First-principles data

Ba$_3$CrTi$_2$O$_9$ (C2/m, monoclinic) / r2SCAN+U / elastic stiffness constant C$_{46}$: -16.4 GPa
Sr8PtP2 (C2/m) / r2SCAN / elastic stiffness constant C$_{44}$: 10.6 GPa / elastic stiffness constant C$_{55}$: 16.2 GPa / elastic stiffness constant C$_{66}$: 18.7 GPa / elastic stiffness constant C$_{15}$: -4.2 GPa / elastic stiffness constant C$_{25}$: 2.0 GPa / elastic stiffness constant C$_{35}$: 1.6 GPa
YVF$_7$ (P2$_1$/c, monoclinic) / r2SCAN+U / elastic stiffness constant C$_{46}$: -24.8 GPa
PbFCl-type lanthanum fluorosulfide / r2SCAN / elastic stiffness constant C$_{11}$: 162 GPa / elastic stiffness constant C$_{12}$: 66.9 GPa / elastic stiffness constant C$_{13}$: 73.1 GPa / elastic stiffness constant C$_{33}$: 139 GPa / elastic stiffness constant C$_{44}$: 49.2 GPa / elastic stiffness constant C$_{66}$: 55.4 GPa
C$_{12}$H$_{10}$Br$_2$N$_2$Zn (P$\bar{1}$, triclinic) / r2SCAN+rVV10 / elastic stiffness constant C$_{45}$: -1.0 GPa / elastic stiffness constant C$_{46}$: -1.8 GPa / elastic stiffness constant C$_{56}$: 1.1 GPa
CoPt$_3$ (R$\bar{3}$m, rhombohedral) / r2SCAN / elastic stiffness constant C$_{11}$: 439 GPa / elastic stiffness constant C$_{12}$: 180 GPa / elastic stiffness constant C$_{13}$: 165 GPa / elastic stiffness constant C$_{33}$: 357 GPa / elastic stiffness constant C$_{44}$: 55.1 GPa / elastic stiffness constant C$_{14}$: 14.8 GPa
Ag2MnAlSe4 (I-4) / r2SCAN+rVV10 / elastic stiffness constant C$_{11}$: 67.1 GPa / elastic stiffness constant C$_{12}$: 57.6 GPa / elastic stiffness constant C$_{13}$: 53.4 GPa / elastic stiffness constant C$_{33}$: 65.4 GPa / elastic stiffness constant C$_{44}$: 12.4 GPa / elastic stiffness constant C$_{66}$: 16.6 GPa
TaRuB (Pbam, orthorhombic) / r2SCAN / elastic stiffness constant C$_{44}$: 209 GPa / elastic stiffness constant C$_{55}$: 212 GPa / elastic stiffness constant C$_{66}$: 174 GPa